Simulation summary

We ran r2SCANh on monoclinic Ga15AlSn7SiO40 (Pm) and found that its net moment per formula unit is 0.00 μB.
We ran vdW-DF on orthorhombic Mn2PtCu intermetallic (F222) (remark: not the ground state) and found that its net moment per formula unit is 7.86 μB.